2H-MoSeS (P63mc) by HSE06+SOC => intrinsic Seebeck coefficient along the a axis at 900 K -76 μV K⁻¹